First-principles data

At the r2SCAN+rVV10 level, PbICl (Pnma) shows a number of electrons in occupied 6s states per Pb atom of 2.0, a DOS-weighted average of E − E_VBM over occupied Pb 6s states of -6.63 eV, a number of electrons in occupied 6p states per Pb atom of 1.4, a number of electrons in occupied 5p states per I atom of 5.3, a DOS-weighted average of E − E_VBM over occupied I 5p states of -1.00 eV and a number of electrons in occupied 3p states per Cl atom of 5.5.
According to r2SCAN+rVV10, C16H12N2O8Zn (Fdd2) has a number of electrons in occupied 2p states per C atom of 2.6, a DOS-weighted average of E − E_VBM over occupied C 2p states of -5.10 eV, a number of electrons in occupied 2p states per O atom of 4.8 and a DOS-weighted average of E − E_VBM over occupied O 2p states of -2.53 eV.
At the r2SCAN+rVV10 level, Na3Y3NpSe8 (R-3m) shows a number of electrons in occupied 4d states per Y atom of 1.8, a number of electrons in occupied 6d states per Np atom of 2.3, a number of electrons in occupied 5f states per Np atom of 3.9, a DOS-weighted average of E − E_VBM over occupied Np 5f states of -0.41 eV, a number of electrons in occupied 4p states per Se atom of 4.8 and a DOS-weighted average of E − E_VBM over occupied Se 4p states of -1.60 eV.
At the DFT (r2SCAN) level, Er3Au3Sb4 (I-43d) shows a number of electrons in occupied 5p states per Sb atom of 3.7 and a DOS-weighted average of E − E_VBM over occupied Sb 5p states of -2.78 eV.
According to DFT (r2SCAN), Na2InGaO4 (P2/m) has a number of electrons in occupied 4p states per Ga atom of 0.8, a DOS-weighted average of E − E_VBM over occupied Ga 4p states of -2.89 eV, a number of electrons in occupied 2p states per O atom of 5.1 and a DOS-weighted average of E − E_VBM over occupied O 2p states of -1.72 eV.
At the r2SCAN+rVV10 level, La6AlSb2 (P-62m) shows a number of electrons in occupied 5d states per La atom of 2.2, an occupied La 5d band center relative to the Fermi level of -1.60 eV, a number of electrons in occupied 4f states per La atom of 0.1, an occupied La 4f band center relative to the Fermi level of -1.27 eV, a number of electrons in occupied 3p states per Al atom of 2.1 and an occupied Al 3p band center relative to the Fermi level of -1.15 eV.
According to DFT (r2SCAN), BaSbF6 (C2/m) has a number of electrons in occupied 2p states per F atom of 5.6 and a DOS-weighted average of E − E_VBM over occupied F 2p states of -5.25 eV.
At the r2SCAN+rVV10 level, orthorhombic BaCl2 (Pnma) shows a number of electrons in occupied 5p states per Ba atom of 6.0, a DOS-weighted average of E − E_VBM over occupied Ba 5p states of -10.35 eV, a number of electrons in occupied 3p states per Cl atom of 5.8 and a DOS-weighted average of E − E_VBM over occupied Cl 3p states of -1.02 eV.
At the DFT (r2SCAN) level, ZnSbF5 (Cc) shows a number of electrons in occupied 2p states per F atom of 5.7 and a DOS-weighted average of E − E_VBM over occupied F 2p states of -3.57 eV.
At the r2SCAN+U level, CsFeOsO6 (P312) shows a number of electrons in occupied 2p states per O atom of 4.8 and a DOS-weighted average of E − E_VBM over occupied O 2p states of -2.83 eV.
At the DFT (r2SCAN) level, Ca2Ag5Au4 (Fmmm) shows a number of electrons in occupied 4d states per Ag atom of 9.9, an occupied Ag 4d band center relative to the Fermi level of -4.81 eV, a number of electrons in occupied 5d states per Au atom of 9.8 and an occupied Au 5d band center relative to the Fermi level of -4.42 eV.
At the DFT (r2SCAN) level, Mg8IrPt2 (C2/m) shows a number of electrons in occupied 5d states per Ir atom of 8.8, an occupied Ir 5d band center relative to the Fermi level of -2.21 eV, a number of electrons in occupied 5d states per Pt atom of 9.5 and an occupied Pt 5d band center relative to the Fermi level of -3.39 eV.
At the DFT (r2SCAN) level, La2Ag4ZnGa3 (P-4m2) shows a number of electrons in occupied 5d states per La atom of 2.2, an occupied La 5d band center relative to the Fermi level of -2.03 eV, a number of electrons in occupied 4f states per La atom of 0.1, an occupied La 4f band center relative to the Fermi level of -1.53 eV, a number of electrons in occupied 4d states per Ag atom of 9.7 and an occupied Ag 4d band center relative to the Fermi level of -5.23 eV.
According to DFT (r2SCAN), YNiSiN (P4/nmm) has a number of electrons in occupied 4d states per Y atom of 1.7, an occupied Y 4d band center relative to the Fermi level of -3.76 eV, a number of electrons in occupied 3d states per Ni atom of 8.9, an occupied Ni 3d band center relative to the Fermi level of -2.78 eV, a number of electrons in occupied 3p states per Si atom of 2.6 and an occupied Si 3p band center relative to the Fermi level of -4.47 eV.
According to DFT (r2SCAN), Ba3Pb2(BO3)3Br (C2221) has a number of electrons in occupied 5p states per Ba atom of 5.9, a DOS-weighted average of E − E_VBM over occupied Ba 5p states of -11.41 eV, a number of electrons in occupied 6s states per Pb atom of 1.8, a DOS-weighted average of E − E_VBM over occupied Pb 6s states of -5.80 eV, a number of electrons in occupied 6p states per Pb atom of 1.0 and a DOS-weighted average of E − E_VBM over occupied Pb 6p states of -3.27 eV.
At the r2SCAN+U level, BaMnAlF7 (C2/c) shows a number of electrons in occupied 2p states per F atom of 5.7 and a DOS-weighted average of E − E_VBM over occupied F 2p states of -4.42 eV.
At the DFT (r2SCAN) level, FeRuSi2 (Pmma) shows a number of electrons in occupied 3d states per Fe atom of 7.2, an occupied Fe 3d band center relative to the Fermi level of -2.53 eV, a number of electrons in occupied 4d states per Ru atom of 7.6, an occupied Ru 4d band center relative to the Fermi level of -3.91 eV, a number of electrons in occupied 3p states per Si atom of 2.6 and an occupied Si 3p band center relative to the Fermi level of -5.93 eV.
According to r2SCAN+rVV10, alpha-metaboric acid (H3B3O6) has a number of electrons in occupied 1s states per H atom of 0.4, a DOS-weighted average of E − E_VBM over occupied H 1s states of -6.15 eV, a number of electrons in occupied 2p states per B atom of 1.1, a DOS-weighted average of E − E_VBM over occupied B 2p states of -4.31 eV, a number of electrons in occupied 2p states per O atom of 4.9 and a DOS-weighted average of E − E_VBM over occupied O 2p states of -2.80 eV.
At the DFT (r2SCAN) level, Zr3Ru4Zn (R-3m) shows a number of electrons in occupied 4d states per Zr atom of 3.0, an occupied Zr 4d band center relative to the Fermi level of -2.57 eV, a number of electrons in occupied 4d states per Ru atom of 7.5, an occupied Ru 4d band center relative to the Fermi level of -2.16 eV, a number of electrons in occupied 3d states per Zn atom of 9.9 and an occupied Zn 3d band center relative to the Fermi level of -6.78 eV.
At the DFT (r2SCAN) level, La3Co3Cu (Cmcm) shows a number of electrons in occupied 3d states per Cu atom of 9.7 and an occupied Cu 3d band center relative to the Fermi level of -3.19 eV.
According to DFT (r2SCAN), NbV5Ru4 (P4/mmm) has a number of electrons in occupied 4d states per Nb atom of 4.4, an occupied Nb 4d band center relative to the Fermi level of -2.24 eV, a number of electrons in occupied 3d states per V atom of 3.8, an occupied V 3d band center relative to the Fermi level of -2.43 eV, a number of electrons in occupied 4d states per Ru atom of 7.3 and an occupied Ru 4d band center relative to the Fermi level of -3.48 eV.
According to r2SCAN+U+rVV10, Bi3Mn4O12(NO3) (P312) has a number of electrons in occupied 2p states per N atom of 1.8, a DOS-weighted average of E − E_VBM over occupied N 2p states of -9.10 eV, a number of electrons in occupied 2p states per O atom of 4.9 and a DOS-weighted average of E − E_VBM over occupied O 2p states of -3.58 eV.
At the DFT (r2SCAN) level, GaRhF6 (R-3) shows a number of electrons in occupied 4s states per Ga atom of 0.4, a DOS-weighted average of E − E_VBM over occupied Ga 4s states of -7.90 eV, a number of electrons in occupied 4p states per Ga atom of 0.5, a DOS-weighted average of E − E_VBM over occupied Ga 4p states of -5.84 eV, a number of electrons in occupied 4d states per Rh atom of 7.0 and a DOS-weighted average of E − E_VBM over occupied Rh 4d states of -1.70 eV.
At the DFT (r2SCAN) level, MgPa4O10 (I4/m) shows a number of electrons in occupied 6d states per Pa atom of 1.5, an occupied Pa 6d band center relative to the Fermi level of -6.86 eV, a number of electrons in occupied 5f states per Pa atom of 1.6, an occupied Pa 5f band center relative to the Fermi level of -4.01 eV, a number of electrons in occupied 2p states per O atom of 4.7 and an occupied O 2p band center relative to the Fermi level of -5.75 eV.
According to DFT (r2SCAN), Dy5Mg24 (I-43m) has a number of electrons in occupied 5d states per Dy atom of 2.8 and an occupied Dy 5d band center relative to the Fermi level of -1.26 eV.
At the r2SCAN+rVV10 level, C15H10Cl3HgN3O (P-1) shows a number of electrons in occupied 5d states per Hg atom of 9.9, a DOS-weighted average of E − E_VBM over occupied Hg 5d states of -6.36 eV, a number of electrons in occupied 2p states per C atom of 2.6, a DOS-weighted average of E − E_VBM over occupied C 2p states of -5.30 eV, a number of electrons in occupied 2p states per O atom of 4.7 and a DOS-weighted average of E − E_VBM over occupied O 2p states of -3.73 eV.
According to r2SCAN+rVV10, Tl2CuAuSe4 (I-4) has a number of electrons in occupied 6s states per Tl atom of 1.3, an occupied Tl 6s band center relative to the Fermi level of -6.75 eV, a number of electrons in occupied 6p states per Tl atom of 1.4, a number of electrons in occupied 3d states per Cu atom of 9.7, an occupied Cu 3d band center relative to the Fermi level of -2.36 eV and a number of electrons in occupied 5d states per Au atom of 9.7.
At the DFT (r2SCAN) level, 6H-CaAlSi (P63/mmc) shows a number of electrons in occupied 3p states per Al atom of 2.5, an occupied Al 3p band center relative to the Fermi level of -3.51 eV, a number of electrons in occupied 3p states per Si atom of 3.5 and an occupied Si 3p band center relative to the Fermi level of -3.12 eV.
At the DFT (r2SCAN) level, Ni8GaP2 (P-1) shows a number of electrons in occupied 3d states per Ni atom of 8.9, an occupied Ni 3d band center relative to the Fermi level of -2.06 eV, a number of electrons in occupied 4s states per Ga atom of 1.3, an occupied Ga 4s band center relative to the Fermi level of -7.80 eV, a number of electrons in occupied 4p states per Ga atom of 2.6 and an occupied Ga 4p band center relative to the Fermi level of -4.02 eV.
According to r2SCAN+rVV10, TlGdSeS (R3m) has a number of electrons in occupied 6s states per Tl atom of 1.9, a DOS-weighted average of E − E_VBM over occupied Tl 6s states of -4.68 eV, a number of electrons in occupied 6p states per Tl atom of 0.9, a number of electrons in occupied 5d states per Gd atom of 1.8, a number of electrons in occupied 4f states per Gd atom of 7.1 and a DOS-weighted average of E − E_VBM over occupied Gd 4f states of -5.00 eV.
At the DFT (r2SCAN) level, La2Ni3In5 (Cmc21) shows a number of electrons in occupied 5s states per In atom of 1.1, an occupied In 5s band center relative to the Fermi level of -5.56 eV, a number of electrons in occupied 5p states per In atom of 2.1 and an occupied In 5p band center relative to the Fermi level of -2.67 eV.
At the DFT (r2SCAN) level, CaCu6Ga6 (Immm) shows a number of electrons in occupied 3d states per Cu atom of 9.7, an occupied Cu 3d band center relative to the Fermi level of -3.55 eV, a number of electrons in occupied 4s states per Ga atom of 1.2, an occupied Ga 4s band center relative to the Fermi level of -6.48 eV, a number of electrons in occupied 4p states per Ga atom of 2.5 and an occupied Ga 4p band center relative to the Fermi level of -3.77 eV.